Simulation summary

* La₃SeS₂ (space group P3̄m1), neutral vacant La site (Va_La) (next to 6 S), 24 atoms per supercell: r2SCAN meta-GGA N(E) within ~0.4 eV of E_F 0.500 states/eV per atom
* BaSrCa₂Zn₄Si₄ (space group C2/m): WC (remark: doubtful) N(E) within ~0.4 eV of E_F 0.283 states/eV per atom
* RhSn₂ (space group Cmce), [100] axis strained by +2%, remaining dimensions unchanged: HSE06 hybrid DFT (remark: doubtful: the average over energy may be far from the value at the Fermi level itself, and can even change the other way) N(E) within ~0.4 eV of E_F 0.292 states/eV per atom
* V11Ir (space group Immm): HSE06 hybrid DFT N(E) within ~0.4 eV of E_F 0.914 states/eV per atom
* CoPd₂PtGe₈ (space group C2): DFT (PBEsol) N(E) within ~0.4 eV of E_F 0.335 states/eV per atom
* Ba₆SrCa₂Zn₃ (space group Cmm2): BEEF-vdW N(E) within ~0.4 eV of E_F 1.242 states/eV per atom, enthalpy of mixing ΔH_mix from the P4mm end members Ba₂SrZn and Ba₂CaZn 1.370 meV atom⁻¹
* Ti₃AlC₂ (space group P6₃/mmc): vdW-DF-cx N(E) within ~0.4 eV of E_F 0.323 states/eV per atom
* ordered Cd₀.₅Hg₀.₅Se (space group P4/mmm), P = 1.5 GPa: r2SCAN meta-GGA N(E) within ~0.4 eV of E_F 0.368 states/eV per atom
* NaBa₃Nb₂O₉ (space group P3̄m1): MGGAC N(E) within ~0.4 eV of E_F 0.647 states/eV per atom
* CrSe₂ (space group P3̄m1): r²SCAN+rVV10 N(E) within ~0.4 eV of E_F 0.517 states/eV per atom, spin polarisation near the Fermi level 53.01 %, frequency of the highest optical mode at Γ in the computed cell 261.0 cm⁻¹, largest on-site spin moment 2.761 μ_B
* Fe₅Co₃ (space group Im3̄m): r2SCAN meta-GGA N(E) within ~0.4 eV of E_F 0.320 states/eV per atom, spin polarisation near the Fermi level -18.09 %, largest on-site spin moment 2.956 μ_B, M_orb for the most magnetic atomic species 0.051 μ_B
* NbW2Al (space group Immm): HSE06 hybrid DFT N(E) within ~0.4 eV of E_F 0.724 states/eV per atom
* Ta5VPt2 (space group P-4m2), spins alternating (110) planes: TM N(E) within ~0.4 eV of E_F 1.015 states/eV per atom, largest on-site spin moment 0.442 μ_B
* ordered Zr₀.₅Ti₀.₅Al (space group P4/mmm): rMS-RPBEl N(E) within ~0.4 eV of E_F 0.778 states/eV per atom
* CoCu5 (space group P2/m): HSE06 hybrid DFT N(E) within ~0.4 eV of E_F 0.253 states/eV per atom, spin polarisation near the Fermi level -5.23 %, largest on-site spin moment 2.014 μ_B
* RuAuCd2In2 (space group P4/mmm): r2SCAN meta-GGA (remark: doubtful) N(E) within ~0.4 eV of E_F 0.498 states/eV per atom
* La₅YP₂S₄ (space group P1): DFT (PBEsol) N(E) within ~0.4 eV of E_F 0.425 states/eV per atom, enthalpy of mixing ΔH_mix from the C2/m end members Y₃PS₂ and La₃PS₂ 8.130 meV atom⁻¹
* LaCuIrGe₂ (space group I4̄m2), Co-for-Ir substitution (Co_Ir), 1-in-5 replacement: r2SCAN meta-GGA N(E) within ~0.4 eV of E_F 0.568 states/eV per atom, spin polarisation near the Fermi level -3.03 %, total spin magnetic moment of the cell 1.677 μ_B, largest on-site spin moment 1.693 μ_B
* IrPb2 (space group Fm-3m): DFT (PBEsol) N(E) within ~0.4 eV of E_F 0.443 states/eV per atom
* MnPd₃Zn₄ (space group P4/mmm): BEEF-vdW N(E) within ~0.4 eV of E_F 0.448 states/eV per atom, spin polarisation near the Fermi level -19.01 %, largest on-site spin moment 3.327 μ_B
* MgScPt (space group Pnma), neutral Sc on the Mg site (Sc_Mg), 24 atoms per supercell: rev-vdW-DF2 N(E) within ~0.4 eV of E_F 0.742 states/eV per atom
* Ag5Cu2 (space group C2/m): r²SCAN+SOC N(E) within ~0.4 eV of E_F 0.280 states/eV per atom
* Ti₄AuN₃ (space group P6₃/mmc), B-for-N substitution (B_N) (site 2 of 2), x_B = 16.7%: r²SCAN+SOC N(E) within ~0.4 eV of E_F 0.475 states/eV per atom
* Ge (space group C2/m): HSE06 hybrid DFT N(E) within ~0.4 eV of E_F 0.400 states/eV per atom